Task: estimate the r2SCAN+rVV10 result for Rb3Ca2NpS6 (C2/m).
Answer: electrons per atom (filled shells, Rb 4p) 6.0, band centre from the valence band top (filled shells, Rb 4p) -10.46 eV, electrons per atom (filled shells, Np 6d) 2.6, electrons per atom (filled shells, Np 5f) 3.9, band centre from the valence band top (filled shells, Np 5f) -0.98 eV and electrons per atom (filled shells, S 3p) 5.0